Calculated properties

Formula; Symmetry; Method; Remark; Result
Ni3 Sc2 Sr1; P4/mmm, tetragonal; r2SCAN; -; "unit cell volume 107.3 Å³; number of formula units Z 1; volume per atom 17.89 Å³"
Ag3 Li1; P63/mmc, hexagonal; PET-MAD-S 1.6 (machine-learned potential); -; "unit cell volume 133.2 Å³; number of formula units Z 2"
B1 Mg1 Pt2 Rh1; P4/mmm, tetragonal; r2SCAN; -; unit cell volume (Z = 1) 70.55 Å³
hcp zinc; P63/mmc, hexagonal; BLYP; it relaxed far from the starting structure; "unit cell volume 36.12 Å³; number of atoms in the cell 2"